* Sr4P2O in Cmce: r²SCAN+rVV10 ΔE<sub>f</sub> -1.81 eV/atom
* Ba3OTe2 in Pnma: r²SCAN+rVV10 B/G ratio 1.77, longitudinal wave speed c<sub>L</sub> 3.28 km/s, transverse elastic wave velocity v<sub>t</sub> 1.86 km/s, average elastic wave velocity v<sub>m</sub> 2.07 km/s, Debye temperature (Θ<sub>D</sub>) 186 K, theoretical minimum κ<sub>L</sub> 0.35 W/mK
* sodium bismuth zinc oxide (Na<sub>3</sub>BiZn<sub>2</sub>O<sub>6</sub>) in C2/m, monoclinic: the study of doping limits (r²SCAN, against HSE06's band edges) E<sub>C</sub> − E<sub>F</sub> at the n-type doping limit 0.52 eV
* amorphous La54Ga10Ti5Te31 oxide: r²SCAN+rVV10 (remark: a learned potential made the glass) gravimetric density 5.802 g/cm³, tensile modulus 65.240 GPa, ⟨CN_cation⟩ 5.777, bond length (mean) 2.316 Å, formation energy relative to the pure elements -2.709 eV/atom
* barium strontium oxide (Ba<sub>3</sub>Sr<sub>4</sub>O<sub>7</sub>) in Immm, orthorhombic, (011)-oriented surface, outermost layer half a layer of Ba, subsurface O, Ba, O and Sr, from the bulk band edges: r2SCAN meta-GGA CBM depth below vacuum 0.13 eV
* lithium titanium nitride (LiTi<sub>4</sub>N<sub>4</sub>) in I4/m, tetragonal: r²SCAN+rVV10 ΔE<sub>f</sub> -1.73 eV/atom
* Al1 Li1 Se2 in P-4m2: r²SCAN+D3(BJ) atomic volume 22.5 A^3/atom
* vanadium chromium germanide (V<sub>12</sub>CrGe<sub>3</sub>) in Pmmm, orthorhombic: r2SCAN meta-GGA ΔE<sub>f</sub> -0.29 eV/atom
* TiNb2Mn3 in P4/mmm, (110) surface, 4.2 Å film: GGA-PBEsol theoretical band gap 0.00 eV
* CdZnTe2 in Cm, electrons: HSE06 + SOC maximum power factor per unit relaxation time (PF/τ) for Seebeck magnitudes ≥ 100 μV/K at 900 K 6.8 ×10¹⁰ W/(m K² s)
* intermetallic Y<sub>2</sub>Ga<sub>3</sub> in Fdd2, orthorhombic: r2SCAN meta-GGA C44 51.3 GPa, C55 48.7 GPa, C66 40.8 GPa
* yttrium copper gold oxide (Y<sub>2</sub>CuAuO<sub>4</sub>) in P-6m2, hexagonal: r2SCAN meta-GGA (remark: signs depend on the cell's orientation) SHG coefficient d<sub>22</sub> 1.16 pm/V
* SnSi<sub>5</sub>C<sub>6</sub> in P-4m2, tetragonal, neutral interstitial H, 48-atom supercell: HSE06 hybrid DFT theoretical widest gap in the density of states around E<sub>F</sub> 1.527 eV, theoretical occupied-unoccupied gap 0.000 eV
* Ni<sub>2</sub>GeF<sub>8</sub> in C2/m, monoclinic: HSE06 hybrid DFT electronic dielectric constant 2.33, refractive index 1.53, Δn 0.012, sub-bandgap reflectance 0.044, electronic polarisability 9.00 Å³ per formula unit
* Pd5HgP in P4/mmm: r2SCAN meta-GGA 4d-projected local density of states at the Fermi level per eV per palladium atom 0.25, 5d-projected local density of states at the Fermi level per eV per mercury atom 0.049, 3p-projected local density of states at the Fermi level per eV per phosphorus atom 0.45
* indium sulfide (In<sub>2</sub>S<sub>5</sub>) in Cc, monoclinic: HISS theoretical widest gap in the density of states around E<sub>F</sub> 2.284 eV, theoretical occupied-unoccupied gap 2.284 eV
* Na<sub>3</sub>Cr<sub>3</sub>SiS<sub>8</sub> in R-3m, rhombohedral: r2SCAN meta-GGA average Bader volume per Na atom 9.2 Å^3, average Bader volume per Cr atom 9.7 Å^3, average Bader volume per Si atom 5.9 Å^3, average Bader volume per S atom 27.0 Å^3
* In<sub>2</sub>Al<sub>3</sub>As<sub>4</sub>Sb in R3m, rhombohedral, cell parameters taken from In<sub>2</sub>Al<sub>3</sub>P<sub>4</sub>Sb: r2SCAN meta-GGA theoretical band gap 1.19 eV
* strontium chromium oxide (SrCr<sub>2</sub>O<sub>4</sub>) in Pnma, orthorhombic: r²SCAN+U minimum Cr–O interatomic distance 1.98 Å, minimum Sr–O interatomic distance 2.47 Å
* lithium calcium cerium sulfide (Li<sub>2</sub>CaCeS<sub>4</sub>) in P2/m, monoclinic: r2SCAN meta-GGA theoretical band gap 1.18 eV
* Ba<sub>2</sub>Zn<sub>2</sub>SiPb in P-6m2, hexagonal: HSE06 hybrid DFT atomic volume 30.3 A^3/atom
* Ir(001) on a PbF<sub>2</sub>(111) substrate: r²SCAN+rVV10 film–substrate separation 2.03 Å
* Ca3In2Ge4 in C2/m: r2SCAN meta-GGA C11 67.2 GPa, C12 47.0 GPa, C13 28.9 GPa, C22 108 GPa, C23 19.7 GPa, C33 97.1 GPa
* BiMgAtO6 in P312: r2SCAN meta-GGA unsigned quadrupole coupling constant (QCC) of O 9.01 MHz, O NQR frequency ν<sub>NQR</sub> (highest line) 2.62 MHz